Cu5AgP [P4/mmm]; DFT-r2SCAN; bulk modulus K: 135 GPa
InSiTe [R-3m]; r2SCAN+rVV10; bulk modulus K: 32 GPa
AlCo4Mn3 [Im-3m]; DFT-r2SCAN; bulk modulus K: 202 GPa
N4ScTi2Zr2 [C2/m]; DFT-r2SCAN; bulk modulus K: 218 GPa
Ga3Nb4 [P6/mmm]; DFT-PBEsol; bulk modulus K: 175 GPa
Ag5InF8 [C2/m]; DFT-r2SCAN; bulk modulus K: 47 GPa
Bi2La4O9 [P1]; DFT-r2SCAN; bulk modulus K: 57 GPa
Ca2La7 [P-31m]; DFT-r2SCAN; bulk modulus K: 22 GPa
BInIr2 [Imm2]; DFT-r2SCAN; bulk modulus K: 224 GPa
Sr2AlSbO6 [Fm-3m]; r2SCAN+rVV10; bulk modulus K: 182 GPa
InAsS4 [I-4]; r2SCAN+rVV10; bulk modulus K: 23 GPa
Co16Hf6Si7 [Fm-3m]; DFT-r2SCAN; bulk modulus K: 207 GPa
Hg3Mg3SSe5 [P3m1]; DFT-r2SCAN; bulk modulus K: 51 GPa
Al2Ga3InP6 [Pmm2]; PET-OMAD-S+D3(BJ) (machine-learned potential); bulk modulus K: 82 GPa
AgAu5Nb4 [P4/mmm]; DFT-r2SCAN; bulk modulus K: 173 GPa
AuSnF [C2]; DFT-r2SCAN; bulk modulus K: 58 GPa
C20H24Mo2N2O8 [P-1]; r2SCAN+rVV10; bulk modulus K: 14 GPa
W2IrPtNi2 [P4mm]; PET-OMat-S (machine-learned potential); bulk modulus K: 255 GPa
AlGaIr2Mn2Ta2 [P-4m2]; DFT-r2SCAN; bulk modulus K: 254 GPa
Ag5MgY2 [I4/mmm]; DFT-r2SCAN; bulk modulus K: 76 GPa
rock-salt SnAs [Fm-3m]; r2SCAN+rVV10; bulk modulus K: 76 GPa
GaLiSTe [Cc]; PET-MAD-S 1.6 (machine-learned potential); bulk modulus K: 37 GPa
NbFeGe2 [P4/nmm]; DFT-r2SCAN; bulk modulus K: 155 GPa
AuCrNi6 [P4/mmm]; DFT-r2SCAN; bulk modulus K: 190 GPa
Cu5Pt [Cmmm]; DFT-r2SCAN; bulk modulus K: 181 GPa
CoGe2Sc2 [C2/m]; DFT-r2SCAN; bulk modulus K: 111 GPa
Sc2Os [I4/mcm]; DFT-r2SCAN; bulk modulus K: 111 GPa
AlPTe4 [P-42c]; r2SCAN+rVV10; bulk modulus K: 18 GPa
Fe5Co6Si [Immm]; DFT-r2SCAN; bulk modulus K: 204 GPa
AlSe4Te [P2/m]; r2SCAN+rVV10; bulk modulus K: 34 GPa
F8In2Zn3 [C2/m]; r2SCAN+rVV10; bulk modulus K: 23 GPa
GeTe4Zn2 [I-42m]; PET-OMAD-S (machine-learned potential); bulk modulus K: 30 GPa